r2SCAN run on Cs2O6PdPt3 [R-3m, rhombohedral] finished: energy spacing of the two uppermost valence bands = 0.00 eV
PBEsol run on Hf2Sn [I4/mcm, tetragonal] finished: theoretical electronic band gap = 0.00 eV
HSE06 run on C7H4IN [P2_1/c, monoclinic] finished: theoretical electronic band gap = 3.94 eV
r2SCAN run on AgO3Ta [R-3c, rhombohedral] finished: magnetization M = 0.00 μB per atom
r2SCAN run on Al2Hf6Ir [P-62m, hexagonal] finished: N(EF) including spin-orbit coupling = 0.88 per eV per atom, spin-orbit-corrected cohesive energy E_coh = 6.02 eV per atom
r2SCAN+rVV10 run on Li2BaGeTe4 [I-42m], (100) surface finished: surface ionization potential = 5.75 eV
HSE06 run on Cd4Te3Se [P-43m], Te on Cd's site finished: (2+/+) defect level above the top of the valence band = 0.28 eV, (2+/+) defect level below the bottom of the conduction band = 1.17 eV, (+/0) defect level above the top of the valence band = 0.40 eV, donor ionization energy (+/0) = 1.04 eV
PBEsol run on Ho5S7 [C2/m, monoclinic] finished: shear modulus G = 43 GPa, Young's modulus E = 110 GPa